compound & space group & case & measured & functional & remark & result \\
\hline
CuLa$_2$S$_4$Tl & Cmcm, #63 & - & - & r2SCAN+rVV10 & - & average atomic basin volume of thallium from Bader analysis 30.7 Å³; average atomic basin volume of lanthanum from Bader analysis 20.9 Å³; average atomic basin volume of copper from Bader analysis 14.0 Å³; average atomic basin volume of sulfur from Bader analysis 29.5 Å³ \\
spinel MgGa2O4 & Fd-3m & - & thermal conductivity 16.26 W/(m K) (spinel, single crystal, 298 K) & PET-OMat-S (machine-learned potential) & - & mean κ$_{lat}$ (T = 300 K) 17.04 W m⁻¹ K⁻¹; orientation-averaged phonon thermal conductivity at 300 K for isotopically pure material 17.23 W m⁻¹ K⁻¹ \\
Nb2CrMn & P4/mmm & - & - & r²SCAN & - & magnetic moment 0.18 Bohr magnetons per atom \\
AsGeNSr$_2$ & P2$_1$/m, #11 & - & - & r²SCAN & - & rms displacement of Sr along the a axis at 298 K 0.099 angstrom; √⟨u_b²⟩ of Sr at 298 K 0.109 angstrom; u$_{rms}$ of Sr along c at 298 K 0.110 angstrom; rms displacement of Ge along the a axis at 298 K 0.094 angstrom; √⟨u_b²⟩ of Ge at 298 K 0.099 angstrom; u$_{rms}$ of Ge along c at 298 K 0.090 angstrom \\
CsRbTe$_3$Zr & P2$_1$/c, #14 & - & - & r²SCAN & - & formation enthalpy -1.26 eV/atom \\
AgAlO$_8$S$_2$ & C2/m, #12 & - & - & r²SCAN & - & formation enthalpy -1.71 eV/atom \\
BiK$_2$Rb & Fm-3m, #225 & - & - & r2SCAN shifted to the HSE06 gap+SOC & - & long-wavelength index of refraction 2.90; ε$_∞$ 8.43; 589 nm refractive index 3.32; lowest photon energy with direct absorption coefficient α$_{dir}$ ≥ 1 μm⁻¹ 0.52 eV; theoretical absorption onset relative to the band gap 0.10 eV; lowest photon energy with direct absorption coefficient α$_{dir}$ ≥ 10 μm⁻¹ 1.78 eV \\
MnFe3Ni & I4mm & (110) surface, 7.9 Å film & - & WC & doubtful: it includes the strain energy of another functional's geometry & surface energy per unit area 2.82 J/m^2 \\
F$_2$KO$_2$ & C2/m, #12 & - & - & HSE06 & - & theoretical direct band gap 2.34 eV \\
CdS$_3$Zn$_2$ & I-4m2, #119 & -1.5% equibiaxial strain in (001) & - & MN12-L & - & theoretical energy band gap 1.98 eV \\
Fe$_2$O$_{12}$Se$_3$ & P2$_1$/c, #14 & - & - & r2SCAN+U and HSE06 & - & strongest IR peak position 840 cm-1; infrared intensity I$_{IR}$ of the strongest IR-active phonon 1275 km/mol; sum of IR intensities 14096 km/mol; max. polar LO freq. 991 cm-1 \\
Al$_2$As$_2$K$_2$O$_7$ & P-3m1, #164 & - & - & r²SCAN & - & average atomic basin volume of potassium from Bader analysis 19.1 Å³; average atomic basin volume of aluminum from Bader analysis 3.6 Å³; average atomic basin volume of arsenic from Bader analysis 21.1 Å³; average atomic basin volume of oxygen from Bader analysis 17.6 Å³ \\
ZnAu2F8 & P21/c & Fe on Zn's site, in the growth that favours it most & - & r2SCAN with HSE06 band edges & - & defect formation enthalpy with the Fermi energy at midgap 0.64 eV \\
CePu2O6 & P-3m1 & - & - & r²SCAN & - & magnetic moment 0.89 Bohr magnetons per atom \\
Cs2UNb3O12 & R-3m & - & - & r²SCAN & - & formation enthalpy -2.79 eV/atom \\
Sr7ZrN6 & Pbcn & - & - & r²SCAN & - & hull distance 28 meV atom⁻¹; cohesive energy 4.30 eV/atom; calculated density 4.60 g/cc \\